## Rb3Cu2Cl9 (space group R-3c)
DFT-r2SCAN results
spin-spiral energy gain over the lowest collinear state: 1.1 meV per magnetic atom
spin-spiral twist rate q: 251 ° per nm
modulation period of the spiral spin structure: 14 angstrom
angle away from parallel or antiparallel alignment for the spiral's nearest rotating spins: 44 °

## Ba4CaScRuMoO12 (space group Pmmn)
r²SCAN+U+rVV10 results
spin-spiral energy gain over the lowest collinear state: 2.9 meV per magnetic atom
spin-spiral twist rate q: 194 ° per nm
modulation period of the spiral spin structure: 19 angstrom
angle away from parallel or antiparallel alignment for the spiral's nearest rotating spins: 67 °

## α-MnMoO4 (space group C2/m)
r²SCAN+U results
spin-spiral energy gain over the lowest collinear state: 0.0 meV per magnetic atom
spin-spiral twist rate q: 0 ° per nm
angle away from parallel or antiparallel alignment for the spiral's nearest rotating spins: 0.00 °